Simulation summary

At the r2SCAN level, hexagonal BaAg6Sn4 (P-6m2) shows a resistivity times mean free path along worst axis of 19.6 ×10⁻¹⁶ Ω m².
According to r2SCAN, rhombohedral Ni2Cu3 (R-3m) has a site moments (Ni) of 0.40 μB.
At the PBEsol level, CdZn5S4Se2 (P3m1) (+3.38% shear strain between [11-20] and [1-100]) shows an energy relative to the unstrained cell of 2.095 meV/atom and a shear stress of 0.941 GPa.
At the r2SCAN level, HfZr2CoRh2Al3 (Amm2) shows a calculated band gap of 0.00 eV.
At the r2SCAN+rVV10 with HSE06 band edges level, lithium at the zinc position in tetragonal Mg2HgZnSe4 (I-42m) (growth conditions most conducive to defect formation) (remark: further charges may be stable) shows a formation energy with Fermi level in mid gap of 0.39 eV.
At the HSE06+D3(BJ) level, triclinic Hg2PI2 (P-1) shows a lowest optical phonon at the zone centre (negative if imaginary) of 28.86 cm⁻¹.
According to r2SCAN, orthorhombic Cs2Pt(CN)4 (Imma) has a distance to the next valence band of 0.61 eV.
According to r2SCAN shifted to the HSE06 gap, Cs2TlInF6 (Fm-3m) has an onset of direct absorption at 10 per μm of 5.84 eV, a direct absorption at 589 nm of 0.00 per μm and an efficiency of an ideal solar cell 0.5 μm thick by direct absorption of 0.0 %.